DFT results

With r2SCAN, we obtain for Lu2CuO4 [I4/mmm] a Néel temperature T_N of 196 K, a T_ord (mean field) of 413 K, a Weiss constant θ of -333 K, a spin wave (SW) bandwidth W_SW of 577 meV and a maximum magnon propagation speed of 170 km/s.

Calculations on tetragonal H8N2O8P2V [P4bm] with r2SCAN+U+rVV10 yield a Néel temperature T_N of 1.1 K, a T_ord (mean field) of 2.6 K, a Weiss constant θ of -3.2 K, a spin wave (SW) bandwidth W_SW of 1.3 meV, a maximum magnon propagation speed of 0.85 km/s and a lowest magnon velocity of 0.06 km/s.